## LiVF6 [Fm-3m]
PET-MAD-S 1.6 (machine-learned potential) results
lowest zone-centre optic mode frequency (negative when imaginary): -58.51 cm^-1

## B2PAs [P-4m2], -1.5% biaxial strain in the (100) plane
HSE06 results
lowest zone-centre optic mode frequency (negative when imaginary): 260.5 cm^-1

## zinc-blende GaSb, sheared by +2.4% between the [001] and [110] axes
PBEsol results
lowest zone-centre optic mode frequency (negative when imaginary): 217.6 cm^-1

## GaScSeTe2 [R-3m]
rVV10 results
lowest zone-centre optic mode frequency (negative when imaginary): -37.64 cm^-1

## CaHe2HfF6 [Fm-3m]
PBEsol results
lowest zone-centre optic mode frequency (negative when imaginary): 51.09 cm^-1
mean high-frequency relative permittivity: 2.004
isotropically averaged refractive index n(λ → ∞): 1.416
refractive index difference ne − no: 0.000

## LiIBr2 [R-3m]
r2SCAN results
lowest zone-centre optic mode frequency (negative when imaginary): 48.11 cm^-1

## LaSi2NbO8 [I-4m2]
r2SCAN results
lowest zone-centre optic mode frequency (negative when imaginary): 90.31 cm^-1
average lattice thermal conductivity at 300 K: 3.367 W/mK
in-plane (⊥ c) lattice thermal conductivity at 300 K: 3.136 W/mK
c-axis phonon thermal conductivity κph at T = 300 K: 3.830 W/mK
average lattice thermal conductivity of the isotopically pure crystal at 300 K: 3.371 W/mK

## PtAl7 [Fm-3m]
EAM (force field) results
lowest zone-centre optic mode frequency (negative when imaginary): 93.69 cm^-1

## InAlAsSb [P2221]
r2SCAN results
lowest zone-centre optic mode frequency (negative when imaginary): 47.37 cm^-1

## Ba3Sc2ZrO9 [P-3m1], (11-20) plane strained biaxially by +4.5%
MACE-MPA-0 (machine-learned potential) results
lowest zone-centre optic mode frequency (negative when imaginary): 47.95 cm^-1

## Sc2SiTe [R-3m], +2% biaxial strain in the (10-10) plane
r2SCAN results
lowest zone-centre optic mode frequency (negative when imaginary): 120.9 cm^-1

## Mg3CdTeS3 [R3m], +1% strain along the [11-20] axis, no transverse cell relaxation
r2SCAN results
lowest zone-centre optic mode frequency (negative when imaginary): 65.27 cm^-1
mean high-frequency relative permittivity: 4.547
isotropically averaged refractive index n(λ → ∞): 2.132